Computed values

cesium lithium chloride CsLi2Cl3 [#71] by PBEsol -> volume 23.6 Å³ per atom
manganese tin chloride MnSn2Cl6 [#136] by r2SCAN+U+rVV10 -> volume 28.1 Å³ per atom
strontium silver nitride Sr8Ag2N [#12] by r2SCAN+rVV10 -> magnetic moment per atom 0.08 μ_B/atom
La2RuAg intermetallic [#225] by r2SCAN -> La 5d partial density of states at the Fermi level per eV per La atom 0.61, La 4f partial density of states at the Fermi level per eV per La atom 0.093, Ru 4d partial density of states at the Fermi level per eV per Ru atom 0.69, Ag 4d partial density of states at the Fermi level per eV per Ag atom 0.050
Cs2NpI4Cl2 [#12] by r2SCAN+U -> volume 43.5 Å³ per atom
CaGe(PO4)2 [C2/c] by r2SCAN shifted to the HSE06 gap -> direct absorption onset at α = 1 μm⁻¹ 6.92 eV, computed E_onset − Eg 0.49 eV, direct absorption onset at α = 10 μm⁻¹ 7.66 eV, direct absorption coefficient at 589 nm 0.00 per μm, ideal PCE at 0.5 μm absorber thickness (direct transitions only) 0.0 %
Mn2Zn6Al intermetallic [#69] by r2SCAN -> dNN(Zn–Zn) 2.64 Å, Mn–Al nearest-neighbor distance 2.67 Å
PtCuNi2 [P4/mmm] by WC -> DOS near EF (about ±0.4 eV) 1.441 states/eV per atom, spin polarization around the Fermi energy -25.47 %, maximum spin magnetic moment on a single atom 0.450 μ_B
cerium indium gallium chloride CeIn2GaCl6 [#14] by r2SCAN+U -> energy above the ground-state hull 86 meV atom⁻¹, mass per unit volume 3.44 g cm⁻³
hafnium tungsten silicide Hf2WSi2 [#127] by r2SCAN -> computed E_gap with SO coupling 0.00 eV
huntite-type YGa3(BO3)4 [R32], (01-12) surface by r2SCAN -> γ_surf 1.47 J m⁻²
zirconium molybdenum oxide ZrMoO4 [#141], (110) slab, t_film = 7.0 Å by HSE06 -> surface electron affinity 2.19 eV
calcium cobalt fluoride Ca2CoF6 [#14], 300 K by r2SCAN+U -> κph 2.4 W/(m·K), lattice thermal conductivity κ_pure of isotopically pure material 2.4 W/(m·K), phonon thermal conductivity κph in grains of size 100 nm 2.0 W/(m·K), phonon thermal diffusivity 0.90 mm²/s, heat capacity at constant volume (Cv) 2.62 MJ/(m³ K), heat-capacity-weighted phonon–phonon linewidth in per cent of frequency 3.9
MgCd3Se2Te2 [Cmm2] by PBEsol+U -> computed bandgap 0.77 eV
manganese(II) hexafluoroarsenate (Mn(AsF6)2) [#122] by r2SCAN+U -> energy above the ground-state hull 0.0 meV atom⁻¹, mass per unit volume 3.34 g cm⁻³
Ca3Cu2Sn3 [C2/m] by r2SCAN -> Fermi-level density of states 0.32 per eV per atom
alpha-hafnium molybdate, interstitial molybdenum by HSE06 (remark: further charges may be stable) -> (+3/+2) CTL above the VBM 3.87 eV, (+3/+2) CTL below the CBM 0.80 eV
barium strontium tantalum oxide Ba3SrTa2O9 [#164], hole transport by HSE06 + spin-orbit coupling -> 900 K Seebeck coefficient when doped to 1e+18 carriers per cubic centimeter 853 μV K⁻¹, 900 K Seebeck coefficient when doped to 1e+19 carriers per cubic centimeter 655 μV K⁻¹, 900 K Seebeck coefficient when doped to 1e+20 carriers per cubic centimeter 456 μV K⁻¹, 900 K Seebeck coefficient when doped to 1e+21 carriers per cubic centimeter 258 μV K⁻¹
amorphous Ge29Sb20Se51 by r2SCAN with HSE06's shift (remark: a learned potential made the glass; this method failed a lab check: Tauc gap, between like materials) -> computed optical gap E_opt from Tauc extrapolation 0.821 eV
SrZn2Bi2 intermetallic [#164] by PBEsol -> computed bandgap 0.00 eV
La2Ag7Al3 intermetallic [#10] by r2SCAN (remark: metallic, and in good metals electrons carry most of the heat) -> B/G 2.30, longitudinal sound velocity 4.30 km s⁻¹, shear wave velocity 2.26 km s⁻¹, average acoustic velocity 2.53 km s⁻¹, TD 275 K, κ_min 0.66 W/(m·K)
Rb2PuO2F4 [#12] by r2SCAN -> magnetic moment per atom 0.22 μ_B/atom
C30H36Br2N2O4 [#2] by r2SCAN+rVV10 shifted to the HSE06 gap -> computed E_onset − Eg 0.02 eV, direct absorption coefficient at 589 nm 0.00 per μm, ideal PCE at 0.5 μm absorber thickness (direct transitions only) 10.8 %
cadmium mercury sulfide CdHgS2 [#33], -0.75% (001) biaxial strain by HSE06 -> lattice constant a 7.186 Å, lattice parameter b 8.291 Å, lattice parameter c 6.853 Å, mass per unit volume 6.135 g cm⁻³, mean NN distance 2.543 Å, shortest Hg–neighbor distance in the first coordination shell 2.556 Å
C10H16B2Cl6P2 [#36] by r2SCAN+rVV10 shifted to the HSE06 gap -> long-wavelength index of refraction 1.71, ε∞ 2.91, refractive index at a wavelength of 589 nm 1.73, birefringence in the long-wavelength limit 0.051, birefringence at 589 nm 0.057, Vd 35
sodium bismuth osmium oxide NaBi2OsO6 [#146] by r2SCAN -> site-averaged Os spin moment (incl. induced contributions) 2.83 μ_B
Sr3AlO4F [#140] by r2SCAN -> bulk modulus 100 GPa
VCuPd2 [I-4m2] by r2SCAN -> lowest zone-centre optic mode frequency (negative when imaginary) 160.2 cm^-1
Zn4B6O13 [#217], missing zinc atom by r2SCAN with HSE06 band edges -> PL FWHM (300 K, electron capture, initial charge -1) 0.96 eV
CuAu-type InGaAs2(110) by r2SCAN+rVV10 -> γ_surf 0.91 J m⁻²
calcium metagermanate garnet, interstitial oxygen by r2SCAN with HSE06 band edges -> emission FWHM at room temperature for hole capture in charge state -2 0.66 eV
31.8Bi2O3–23.3La2O3–29.5WO3–15.5TeO2 glass (mol%) by r2SCAN+rVV10 (remark: a learned potential made the glass) -> harmonic lattice specific heat CV at 100 K 0.149 kJ/(kg K), harmonic lattice specific heat CV at 150 K 0.199 kJ/(kg K), harmonic lattice specific heat CV at 200 K 0.235 kJ/(kg K), harmonic lattice specific heat CV at 250 K 0.260 kJ/(kg K), harmonic lattice specific heat CV at room temperature 0.278 kJ/(kg K), harmonic lattice specific heat CV at 400 K 0.302 kJ/(kg K)